We ran r²SCAN+rVV10 on K5SnSb3 (P21/c) and found that its unit cell volume (36 atoms) is 1354 Å³.
We ran r²SCAN+D4 on GeSe (R-3m) and found that its unit cell volume (hexagonal axes, Z = 6) is 287.9 Å³ and its volume per atom is 23.99 Å³.
We ran PET-OMat-S (machine-learned potential) on VTa8 (I4/mmm) and found that its unit cell volume is 320.3 Å³ and its number of formula units Z is 2.
We ran LDA on CdI2-type hafnium disulphide and found that its unit cell volume is 61.72 Å³, its number of formula units Z is 1 and its volume per atom is 20.57 Å³.
We ran HSE06 on trigonal HfNSc (#156) and found that its unit cell volume (3 atoms) is 47.25 Å³ and its volume per atom is 15.75 Å³.
When Hg5S2Te3 (Imm2) is calculated with Stillinger-Weber (force field), the unit cell volume is 598.4 Å³ and the number of formula units Z is 2.
When delta-hafnium mononitride is calculated with r2SCAN, the unit cell volume (Z = 4) is 92.67 Å³ and the volume per atom is 11.58 Å³.
When rhombohedral Cu2GaPtSc4 (#166) is calculated with PET-OMAD-S (machine-learned potential), the unit cell volume (hexagonal axes) is 411.3 Å³, the number of atoms in the cell is 24 and the volume per atom is 17.14 Å³.
We ran rev-vdW-DF2 on hexagonal tungsten telluride (#187) and found that its unit cell volume (12 atoms) is 311.8 Å³.
When cubic AgAuMg2 (#225) is calculated with MACE-MPA-0 (machine-learned potential), the unit cell volume (Z = 4) is 289.7 Å³.
When tetragonal Cu2HfRh4Si (#123) is calculated with MACE-MPA-0 (machine-learned potential), the unit cell volume is 111.7 Å³ and the number of formula units Z is 1.
When orthorhombic Au2Cu3 (#43) is calculated with SOGGA, the unit cell volume (Z = 8) is 544.4 Å³.
We ran PET-OMat-S (machine-learned potential) on rhombohedral ordered Zr0.5Ti0.5C (#166) and found that its unit cell volume (hexagonal axes, 12 atoms) is 139.7 Å³.
We ran r²SCAN+D4 on trigonal AlS3Si (#162) and found that its unit cell volume is 190.3 Å³ and its number of atoms in the cell is 10.
When tetragonal Cs5P5Se12 (#81) is calculated with revTPSS, the unit cell volume (Z = 2) is 1538 Å³.
We ran r2SCAN on tetragonal RuTiZr (#107) and found that its unit cell volume is 102.6 Å³ and its number of atoms in the cell is 6.
When monoclinic antimony sulfochloride (#6) is calculated with r²SCAN+D4, the unit cell volume (3 atoms) is 86.73 Å³ and the volume per atom is 28.91 Å³.
When rhombohedral Bi2In5PSb2 (#160) is calculated with LDA, the unit cell volume (hexagonal axes) is 989.2 Å³ and the number of formula units Z is 3.
When Hf2SnGeO8 (Immm) is calculated with PBE, the unit cell volume is 286.2 Å³ and the number of formula units Z is 2.
When rhombohedral Hg4SSe3 (#160) is calculated with LDA, the unit cell volume (hexagonal axes) is 655.3 Å³ and the number of formula units Z is 3.
We ran r2SCAN on monoclinic KO6TlV2 (#15) and found that its unit cell volume is 699.6 Å³, its number of atoms in the cell is 40 and its volume per atom is 17.49 Å³.
When tetragonal Ni2Pd5Zn (#139) is calculated with r2SCAN, the unit cell volume is 219.8 Å³ and the number of formula units Z is 2.
We ran PBEsol on trigonal Ge2NiPdPt2 (#156) and found that its unit cell volume is 88.12 Å³ and its number of atoms in the cell is 6.
We ran PBEsol on Te5Se3 (Pm-3m) and found that its unit cell volume is 220.7 Å³, its number of atoms in the cell is 8 and its volume per atom is 27.59 Å³.
When orthorhombic Al4NP2Sb (#25) is calculated with r2SCAN, the unit cell volume (8 atoms) is 152.7 Å³.
When Ga6AlN3As4 (R3m) is calculated with r²SCAN+D3(BJ), the unit cell volume (hexagonal axes) is 730.8 Å³ and the number of formula units Z is 3.
We ran r2SCAN on tetragonal Ga4Hf5Pb (#83) and found that its unit cell volume (10 atoms) is 192.7 Å³.
When tetragonal NNbO2Sr (#99) is calculated with SevenNet-l3i5 (machine-learned potential), the unit cell volume (Z = 1) is 71.88 Å³.
We ran r2SCAN on trigonal AsIn6N5 (#157) and found that its unit cell volume (Z = 1) is 207.0 Å³.
When monoclinic AuCu21Ir2 (#10) is calculated with r2SCAN, the unit cell volume is 288.6 Å³ and the number of atoms in the cell is 24.
We ran PBE on K3NbO8 (I-42m) and found that its unit cell volume (Z = 2) is 383.9 Å³.
When tetragonal LaC2 (I4/mmm) is calculated with PBEsol, the unit cell volume is 98.82 Å³ and the number of atoms in the cell is 6.